First-principles data

At the r²SCAN level, TiRh2Al5 [Cm] shows a volume per atom of 14.8 Å3/atom.